We ran r2SCAN on LiSc(TeO3)2 (space group No. 146) and found that its theoretical least direct gap is 3.75 eV. When In2GeSiO6 (space group P312) is calculated with HSE06, the theoretical least direct gap is 3.87 eV and the density is 5.07 g/cm³. We ran HSE06 on BaCu3AsS (space group No. 156) and found that its theoretical least direct gap is 1.79 eV. We ran r2SCAN+rVV10 on the cesium manganese beryllium arsenide CsMn2Be2As3 (space group No. 99) and found that its theoretical least direct gap is 0.37 eV. We ran HSEsol on In4SnTeBr4 (space group No. 71) and found that its theoretical least direct gap is 0.97 eV, its density is 5.49 g/cm³ and its energy above competing phases is 36 meV/atom. We ran r2SCAN+U on manganese orthosilicate (Mn2SiO4) (space group No. 122) and found that its theoretical least direct gap is 3.23 eV. Experimentally, SrTiO3 (Pm-3m) has a smallest direct gap of 3.74 eV (photoelectrolysis quantum efficiency). We ran HSE06 on SrTiO3 (space group R-3) and found that its theoretical least direct gap is 5.44 eV. When the potassium barium copper sulfide K3BaCu7S6 (space group No. 12) is calculated with HSE06, the theoretical least direct gap is 1.16 eV.